At the r2SCAN meta-GGA level, Hf₅BAs₃ in No. 193 shows a unit cell volume (18 atoms) of 303.8 Å³. According to MACE-MPA-0 (machine-learned potential), NaAlAsH in P63mc has a unit cell volume of 151.6 Å³ and a number of atoms in the cell of 8. According to MACE-MPA-0 (machine-learned potential), Ba2Sc2Cu2TeSe5 in Amm2 has a unit cell volume of 617.6 Å³, a number of atoms in the cell of 24 and a volume per atom of 25.73 Å³. According to GGA-PBEsol, Au₅Si in No. 189 has a unit cell volume (Z = 1) of 100.2 Å³ and a volume per atom of 16.69 Å³. According to r2SCAN meta-GGA, InAsO4 in P3121 has a unit cell volume of 268.2 Å³ and a number of formula units Z of 3. According to r2SCAN meta-GGA, RhIr3P2 in I41md has a unit cell volume (Z = 8) of 679.2 Å³ and a volume per atom of 14.15 Å³. According to r2SCAN meta-GGA, Ta₂PbSe₄ in No. 160 has a unit cell volume (hexagonal axes) of 501.5 Å³ and a number of atoms in the cell of 21. According to HSE06 hybrid DFT, Cu2CdGeS2Te2 in Fmm2 has a unit cell volume of 776.4 Å³ and a number of formula units Z of 4. At the GGA-PBEsol level, Cd2Al3GaS8 in C2 shows a unit cell volume of 619.8 Å³, a number of formula units Z of 2 and a volume per atom of 22.14 Å³. At the HSE06 hybrid DFT level, NbSb3O8 in P1 shows a unit cell volume (48 atoms) of 640.8 Å³ and a volume per atom of 13.35 Å³. At the HSE06 hybrid DFT level, CoPbBaGe₂ in No. 107 shows a unit cell volume (10 atoms) of 222.0 Å³. According to r2SCAN meta-GGA, Sr2HgMoO6 in C2/m has a unit cell volume of 281.6 Å³ and a number of atoms in the cell of 20. According to r2SCAN meta-GGA, KRbTeO₃ in No. 150 has a unit cell volume (Z = 2) of 256.0 Å³. According to rVV10, C₁₀H₁₀Cl₄N₂Zn in No. 14 has a unit cell volume (108 atoms) of 1328 Å³ and a volume per atom of 12.30 Å³. At the GGA-PBEsol level, La₃KCs₂Te₅Se in No. 1 shows a unit cell volume (Z = 1) of 474.3 Å³ and a volume per atom of 39.53 Å³. At the r2SCAN meta-GGA level, Ti3Ru4Pt in Pmmm shows a unit cell volume of 115.6 Å³, a number of atoms in the cell of 8 and a volume per atom of 14.45 Å³. According to r2SCAN meta-GGA, CdAcPO in No. 129 has a unit cell volume of 170.4 Å³ and a number of formula units Z of 2. According to r2SCAN meta-GGA, cubic MnKCs₂F₆ has a unit cell volume of 737.6 Å³ and a number of atoms in the cell of 40. According to r2SCAN meta-GGA, Sn₆CuLa₂ in No. 38 has a unit cell volume of 487.2 Å³, a number of formula units Z of 2 and a volume per atom of 27.07 Å³. At the PET-OMAD-S (machine-learned potential) level, GaSb₃N₄ in No. 215 shows a unit cell volume (8 atoms) of 132.1 Å³. At the r2SCAN+U+rVV10 level, Fe₃IBr₇ in No. 1 shows a unit cell volume of 307.4 Å³, a number of formula units Z of 1 and a volume per atom of 27.95 Å³. According to r2SCAN+U, Ti₂Fe₄O₉ in No. 1 has a unit cell volume (30 atoms) of 314.1 Å³. According to r2SCAN meta-GGA, SnRh₆Cr₅ in No. 71 has a unit cell volume of 339.1 Å³ and a number of formula units Z of 2. According to GGA-PBEsol, InPdCuAg in No. 216 has a unit cell volume of 250.9 Å³ and a number of formula units Z of 4. According to r2SCAN meta-GGA, NbLaO₃ in No. 221 has a unit cell volume (5 atoms) of 66.42 Å³ and a volume per atom of 13.28 Å³. According to GGA-PBE, Al₄Ni in No. 166 has a unit cell volume (hexagonal axes, 15 atoms) of 224.2 Å³ and a volume per atom of 14.94 Å³. At the DFT-LDA level, Pb2Ca2SbBiS in I4mm shows a unit cell volume of 419.4 Å³ and a number of atoms in the cell of 14. At the r2SCAN+rVV10 level, FeNi in No. 221 shows a unit cell volume of 22.67 Å³, a number of formula units Z of 1 and a volume per atom of 11.33 Å³. At the GGA-PBEsol level, Ge3N2P2 in P21/m shows a unit cell volume of 234.0 Å³ and a number of formula units Z of 2. At the SevenNet-0 (machine-learned potential) level, Sn₄IrLa₂ in No. 38 shows a unit cell volume (Z = 2) of 381.3 Å³. According to GGA-PBEsol, Ag₆RhIr in No. 187 has a unit cell volume of 127.2 Å³, a number of atoms in the cell of 8 and a volume per atom of 15.90 Å³. At the PBEsol+D3 level, MgSrBaS₂I₂ in No. 107 shows a unit cell volume of 405.9 Å³ and a number of formula units Z of 2.